First-principles data

1. Cr3C(010)/Ba4As2O(101), fit 2: r2SCAN+rVV10 minimum interfacial distance 2.44 Å, interfacial dipole energy 2.96 eV